DFT results

γ′-tetrairon nitride (space group Pm-3m, cubic) | MACE-MPA-0 (machine-learned potential) | volume of the conventional unit cell (Z = 1): 53.88 Å³ | volume per atom: 10.78 Å³
monoclinic AgGeH3I3P (space group Cc, monoclinic) | DFT-HSE06 | conventional cell volume: 1049 Å³ | number of formula units Z: 4
monoclinic Nb2Se7TeW2 (space group Cm, monoclinic) | GFN1-xTB (tight binding) | unit cell volume: 437.9 Å³ | number of formula units Z: 2
tetragonal In3Rb2 (space group I4/mmm, tetragonal) | DFT-PBEsol | cell volume V (Z = 4): 731.9 Å³
K2BeCl4 (space group I-42m) | r2SCAN+rVV10 | volume of the unit cell (14 atoms): 368.2 Å³ | volume per atom: 26.30 Å³
orthorhombic Al3BP3Sb (space group Amm2, orthorhombic) | LAK | volume of the unit cell (16 atoms): 327.4 Å³
VMn2BAs (space group Cmcm) | DFT-PBE | conventional cell volume (Z = 4): 238.2 Å³ | volume per atom: 11.91 Å³
Mo5RuAgAl (space group Pmm2) | rev-vdW-DF2 | unit cell volume: 122.1 Å³ | number of formula units Z: 1
Au2BiSb2 (space group R-3m) | r2SCAN+rVV10 | cell volume (hexagonal axes): 406.5 Å³ | number of atoms in the cell: 15
monoclinic Mo2SeTe3 (space group P2_1/m, monoclinic) | rev-vdW-DF2 | conventional cell volume: 295.7 Å³ | number of formula units Z: 2
trigonal ordered Ta1.5Nb0.5TiC3 (space group P3m1, trigonal) | PET-OMAD-S (machine-learned potential) | conventional cell volume: 127.4 Å³ | number of atoms in the cell: 12
W2Ti2Si3Ge (space group Pm) | PET-OMat-S (machine-learned potential) | unit cell volume: 122.6 Å³ | number of formula units Z: 1 | volume per atom: 15.32 Å³
monoclinic magnesium phosphide (Mg3P2) (space group C2/m, monoclinic) | SevenNet-0 (machine-learned potential) | conventional cell volume (30 atoms): 605.6 Å³
hexagonal silicon carbide (SiC) (space group P-6m2, hexagonal) | PET-OMAD-S (machine-learned potential) | cell volume V: 17.80 Å³ | number of formula units Z: 1
monoclinic C2SiZr (space group Cm, monoclinic) | DFT-r2SCAN | unit cell volume (Z = 4): 198.5 Å³ | volume per atom: 12.41 Å³
trigonal AlInN3Sc (space group P3m1, trigonal) | OFR2 | unit-cell volume (6 atoms): 64.54 Å³
tetragonal N4Ti4Zr (space group I4/m, tetragonal) | DFT-r2SCAN | unit cell volume (18 atoms): 199.1 Å³
Ge3Si2C (space group Imm2) | SevenNet-0 (machine-learned potential) | unit-cell volume: 212.7 Å³ | number of formula units Z: 2
rhombohedral ordered PbS0.2Te0.8 (space group R3m, rhombohedral) | DFT-r2SCAN | unit cell volume (hexagonal axes, 30 atoms): 1300 Å³
monoclinic BaCl2OSr (space group C2/m, monoclinic) | DFT-r2SCAN | cell volume: 538.8 Å³ | number of formula units Z: 4
hexagonal hafnium disulphide (HfS2) (space group P6_3mc, hexagonal) | r2SCAN+D4 | conventional cell volume (Z = 2): 138.3 Å³
triclinic Ag2As2CuHgS6 (space group P1, triclinic) | DFT-r2SCAN | unit-cell volume (Z = 1): 253.9 Å³
cubic Mg6NiO8 (space group Fm-3m, cubic) | r2SCAN+U | volume of the unit cell: 577.8 Å³ | number of atoms in the cell: 60
WFe3 (space group Cmcm) | DFT-r2SCAN | conventional cell volume (Z = 4): 200.3 Å³
monoclinic BiLa2S5 (space group P2_1/m, monoclinic) | r2SCAN+rVV10 | cell volume: 791.0 Å³ | number of formula units Z: 4
tetragonal Cu3Mn3O8 (space group P4_32_12, tetragonal) | r2SCAN+rVV10 | unit cell volume: 555.5 Å³ | number of atoms in the cell: 56
monoclinic Ag8Au2InSb (space group C2/m, monoclinic) | HSE03 | cell volume V: 446.7 Å³ | number of formula units Z: 2
BiZn2RhO5 (space group Cmmm) | r2SCAN+rVV10 | unit cell volume (36 atoms): 443.2 Å³
monoclinic C3Cr2LaY (space group Cm, monoclinic) | DFT-r2SCAN | cell volume (14 atoms): 201.9 Å³ | volume per atom: 14.42 Å³
tetragonal HfNiPtZn (space group I-4m2, tetragonal) | PET-OMat-S (machine-learned potential) | volume of the conventional unit cell (8 atoms): 121.2 Å³ | volume per atom: 15.16 Å³
TiNbCu2 (space group P4/mmm) | DFT-r2SCAN | volume of the conventional unit cell (Z = 1): 57.39 Å³ | volume per atom: 14.35 Å³
rhombohedral C5Hf2Si4 (space group R-3m, rhombohedral) | rVV10 | volume of the conventional unit cell (hexagonal axes): 394.9 Å³ | number of atoms in the cell: 33